Computed values

Compound, Symmetry, Method, Theoretical direct gap E_g^dir [eV]
BaRb2SnTe4, P2_12_12_1, HSE06 hybrid DFT, 1.98